{"formula": "trigonal In1 Ni2 Pd1 Sb1", "sg": "P3m1", "case": "+1% biaxial strain in the (0001) plane", "xc": "LAK", "theoretical bandgap [eV]": 0.0}
{"formula": "cobaltite (cobalt sulfarsenide)", "xc": "r²SCAN", "powder SHG coefficient [pm/V]": 29.5, "largest nonlinear optical coefficient d with fundamental and second harmonic polarised in the same direction [pm/V]": 55.9, "nonlinear optical Miller delta δ_M [pm/V]": 0.005}
{"formula": "trigonal Cs1 Sb1 Sn1", "sg": "P3m1", "xc": "GGA-PBEsol", "Debye temperature (elastic) [K]": 149.5}
{"formula": "orthorhombic B3 Nb1 Zr1", "sg": "Cmcm", "xc": "r²SCAN", "average atomic basin volume of zirconium from Bader analysis [Å^3]": 11.4, "average atomic basin volume of niobium from Bader analysis [Å^3]": 13.4, "average atomic basin volume of boron from Bader analysis [Å^3]": 9.6}
{"formula": "Hf3Zr3TiN8", "sg": "R-3m", "xc": "r²SCAN", "modulus of elasticity in shear [GPa]": 175, "Young's modulus (Y) [GPa]": 427, "Poisson's coefficient ν": 0.22, "ρ [g cm⁻³]": 8.88, "bulk modulus (K) [GPa]": 252, "Ranganathan–Ostoja-Starzewski anisotropy index": 0.11}
{"formula": "trigonal C6 Si2 V3 W1", "sg": "P3m1", "case": "P3m1 order with 33% unlike pairs", "xc": "GGA-PBEsol", "relative energy vs. the P3m1 ordering with 0% heteroatomic pairs [meV/atom]": -13.25}
{"formula": "orthorhombic In1 S3 Sc1", "sg": "Cmc2₁", "case": "Zr incorporated on the Sc sublattice", "xc": "r2SCAN+rVV10 with HSE06 band edges", "luminescence band width at 300 K for capture of a hole by the defect with charge 0 [eV]": 0.28}
{"formula": "cubic Ru2 Ta1 Zn1", "sg": "Fm-3m", "xc": "Eliashberg theory (on r2SCAN's linear response, with PBEsol's spin-orbit correction)", "γ (r2SCAN, with SOC correction if any) [mJ/(mol K²)]": 11.41, "T_c (anisotropic Eliashberg, r2SCAN, any SOC correction included) [K]": 0.9, "r2SCAN e-ph coupling parameter λ (incl. SOC correction, if any)": 0.44, "r2SCAN superconducting transition temperature from isotropic Eliashberg theory including any spin-orbit correction [K]": 0.6, "r2SCAN London penetration depth λ_L in the clean limit, including any SOC correction [nm]": 50, "clean-limit coherence length (r2SCAN, with any SOC correction) [nm]": 624}
{"formula": "double perovskite Ba2MoNiO6", "sg": "Fm-3m", "xc": "DD-PBE0", "remark": "not the ground state", "theoretical bandgap [eV]": 2.8}
{"formula": "rhombohedral Bi2 Ca1 Li2 Na2", "sg": "R-3m", "xc": "GGA-PBEsol", "B_0 [GPa]": 26}
{"formula": "orthorhombic Cu2 Pd3 Pt3", "sg": "Pmmm", "xc": "r²SCAN", "Pd 4d orbital occupancy per atom": 9.3, "mean energy of the filled palladium 4d states measured from the Fermi level [eV]": -2.95, "Pt 5d orbital occupancy per atom": 9.0, "mean energy of the filled platinum 5d states measured from the Fermi level [eV]": -3.16, "Cu 3d orbital occupancy per atom": 9.7, "mean energy of the filled copper 3d states measured from the Fermi level [eV]": -2.25}
{"formula": "monoclinic Ca1 H1 I2", "sg": "C2/m", "xc": "HSE", "theoretical bandgap [eV]": 5.0}
{"formula": "KMg(NH)(NH2)", "sg": "Pnma", "xc": "r²SCAN", "phonon cutoff frequency [cm⁻¹]": 3522, "average phonon frequency ⟨ω⟩ [cm⁻¹]": 841, "Debye temperature θ_D from the average phonon frequency [K]": 1613, "widest phononic band gap [cm⁻¹]": 1822, "vibrational energy at 0 K [meV/atom]": 156.4, "constant-volume specific heat (Cv, 298 K) [kJ/(kg K)]": 1.17}
{"formula": "TaSi₂(11−21) (C40 type)–Pd(001) interface", "xc": "r2SCAN+rVV10", "remark": "this method failed its lab check", "interfacial work of separation [J m-2]": 4.43, "adhesion work (no more than twice the surface energy of the metal) [J m-2]": 4.20, "wetting angle θ [deg]": 0}
{"formula": "Tm6Ni2Si", "sg": "Immm", "xc": "r²SCAN", "remark": "4f moments left out; the magnetic order is undecided", "site magnetic moment (max.) [Bohr magnetons]": 0.11, "volume magnetization μ_0M [T]": 0.01, "absolute value of the spin polarization at E_F [%]": 2, "energy change from FM to the most stable non-FM ordering [meV per magnetic atom]": 1}
{"formula": "SbAtBr2", "sg": "C2/m", "xc": "r2SCAN+rVV10", "energy of exfoliation [meV/Å^2]": 12.3, "exfoliation energy [meV/atom]": 69, "monolayer ionization potential [eV]": 6.32}
{"formula": "Ca2Pd2Pt", "sg": "Immm", "xc": "r²SCAN", "modulus of elasticity in shear [GPa]": 30.6, "Young's modulus (Y) [GPa]": 82.2, "Poisson's coefficient ν": 0.34, "ρ [g cm⁻³]": 7.79, "bulk modulus (K) [GPa]": 84.3, "Ranganathan–Ostoja-Starzewski anisotropy index": 2.0}
{"formula": "orthorhombic Al1 C1 Y1", "sg": "Cmcm", "case": "single Al ↔ Y site swap, charge: 0", "xc": "r2SCAN+rVV10", "site-exchange energy for two neighboring atoms [eV]": 3.94}
{"formula": "orthorhombic Ba1 S3 Sn1", "sg": "Pnma", "case": "La incorporated on the Ba sublattice, in the growth that favours it most", "xc": "r2SCAN+rVV10 with HSE06 band edges", "remark": "further charges may be stable", "formation energy with the Fermi level at midgap [eV]": -0.33}
{"formula": "tetragonal Al1 Fe13", "sg": "P4/mmm", "xc": "r²SCAN", "ρ [g cm⁻³]": 7.52, "decomposition energy ΔE_d (compound minus competing phases) [meV/atom]": 24, "cohesive energy per atom [eV per atom]": 4.62, "DOS at E_F [per eV per atom]": 0.66}
{"formula": "double perovskite NaLa₂TaO₆", "case": "-2.4% biaxial strain in the (010) plane", "xc": "CHGNet 0.3.0 (machine-learned potential)", "atomic volume [Å³ per atom]": 14}
{"formula": "rhombohedral Ga1 In4 P1 Sb4", "sg": "R3m", "xc": "GGA-PBEsol", "remark": "without LO-TO splitting", "highest optical phonon frequency at Γ [cm⁻¹]": 294}
{"formula": "NiIrPt", "sg": "P4/nmm", "xc": "r²SCAN", "Ni–Ir nearest-neighbor distance [Å]": 2.58, "Ni–Pt nearest-neighbor distance [Å]": 2.61}
{"formula": "rhombohedral Al2 As4 In5 P3", "sg": "R3m", "case": "+6.75% shear strain between [1-100] and [0001]", "xc": "PET-MAD-S 1.6 (machine-learned potential)", "remark": "without LO-TO splitting", "highest optical phonon frequency at Γ [cm⁻¹]": 429}